First-principles data

When AgBr$_{4}$K$_{3}$ (Pm$\bar{3}$m) is calculated with PET-OMAD-S (machine-learned potential), the polycrystalline shear modulus in the Voigt-Reuss-Hill approximation is 8.45 GPa, the Young's modulus (Voigt–Reuss–Hill average) is 21.76 GPa, the Γ-point frequency of the computational cell's topmost phonon branch is 155.1 1/cm, the polycrystalline Poisson's ratio ν (Hill average) is 0.288, the longitudinal wave speed c$_{L}$ in a polycrystal is 2.800 km/s and the transverse wave speed c$_{T}$ in a polycrystalline solid is 1.528 km/s.
We ran PBEsol on 3C-silicon carbide (at 10 GPa) and found that its lattice parameter a is 4.296 Å, its ρ is 3.358 g/cm3, its mean nearest-neighbour distance is 1.860 Å, its minimum first-shell distance around C is 1.860 Å, its distance from carbon to the furthest atom in its first coordination sphere is 1.860 Å and its volumetric strain is -4.089 %. As measured, SiC (3C, F-43m) at ambient pressure has a density of 3.2 g/cm³ (300 K). As measured, SiC (fcc, F-43m) at ambient pressure has a = 4.35 Å.
We ran PBE on alpha-cristobalite silica and found that its ρ is 2.18 g/cm3, its formation energy with respect to competing phases is -337 meV/atom and its cohesive energy (E$_{coh}$) is 6.38 eV per atom. Measurements on SiO2 (P41212) find a density of 2.26 g/cm³ (cristobalite, X-ray density, phase in fly ash sintered at 1200 C, X-ray diffraction) and a cohesive energy of 6.377 eV per atom (α-cristobalite, 0 K).
We ran r2SCAN on BaO$_{2}$Pd (P4/mmm) and found that its total magnetic moment per atom is 0.00 μ_B/atom.